* bismuth sulfoiodide (space group P2_1/m): r2SCAN+rVV10 shifted to the HSE06 gap calculated excess of the optical onset over the energy gap 0.38 eV, photon energy at which the direct absorption coefficient reaches 10 μm⁻¹ 2.89 eV, optical absorption coefficient for vertical transitions at a wavelength of 589 nm 0.00 per μm, theoretical maximum power conversion efficiency of a 0.5 μm thick solar cell from direct absorption 10.4 %
* ordered InSe0.75S0.25 (space group Cm): PET-OMAD-S+D3(BJ) (machine-learned potential) lowest zone-centre optic mode frequency (negative when imaginary) 39.49 cm-1
* EuIn intermetallic (space group P4/mmm): r2SCAN indium 5p occupation number per atom 1.9, EF-referenced center of mass of the occupied In 5p partial DOS -1.47 eV
* perovskite CaNiH3: r2SCAN modulus of elasticity in shear 60 GPa, Young's modulus of elasticity 151 GPa
* NaSrAg2Te4 (sodium strontium silver telluride) (space group I4mm): r2SCAN+rVV10 N(EF) 0.20 per eV per atom
* NaSnVO5 (sodium tin vanadium oxide) (space group C2/c): r2SCAN+SOC r2SCAN+SOC band gap 2.63 eV
* RbK2ReO4 (rubidium potassium rhenium oxide) (space group I-4), (001) plane strained biaxially by +0.8%: SevenNet-0 (machine-learned potential) V/N 21 Å³ per atom
* ordered Sn0.5Ge0.5O2 (space group Cmmm): GW (G0W0 from r2SCAN) calculated band gap Eg 3.5 eV